DFT results

Calculations on hexagonal Pt3Cd (P-6m2, No. 187) with r2SCAN+rVV10 yield a unit cell volume of 63.96 Å³, a number of formula units Z of 1 and a volume per atom of 15.99 Å³.
With HSE06, we obtain for cubic Au2As (Fm-3m, No. 225) a cell volume V (Z = 4) of 241.2 Å³ and a volume per atom of 20.10 Å³.
Calculations on Cd4ZnSeTe4 (I-4m2) with r2SCAN yield a volume of the unit cell of 650.9 Å³, a number of formula units Z of 2 and a volume per atom of 32.54 Å³.
Calculations on cristobalite-like BPO4 with rev-vdW-DF2 yield a unit cell volume of 125.9 Å³, a number of formula units Z of 2 and a volume per atom of 10.49 Å³.
With PBE, we obtain for tetragonal BaAl2 (I4_1/amd, No. 141) a conventional cell volume of 367.8 Å³ and a number of atoms in the cell of 12.
Calculations on triclinic NH4Li(NH3)4PNH2S3·NH3 (P-1, No. 2) with r2SCAN+rVV10 yield a unit-cell volume of 620.4 Å³, a number of formula units Z of 2 and a volume per atom of 9.400 Å³.
Calculations on NaCl-type SrTe with MACE-MPA-0+D3(BJ) (machine-learned potential) yield a cell volume of 290.3 Å³, a number of atoms in the cell of 8 and a volume per atom of 36.29 Å³.
With r2SCAN, we obtain for trigonal SrNb (P-3m1, No. 164) a unit-cell volume (80 atoms) of 3146 Å³.